compound & space group & system & method & a-axis conductivity mass at room temperature [m₀] & c-axis conductivity mass at room temperature [m₀] \\
\hline
cristobalite-like GeSe₂ & I4̄2d, No. 122 & valence-band holes & PBEsol on HSE06 bands + SOC & 0.90 & 0.44 \\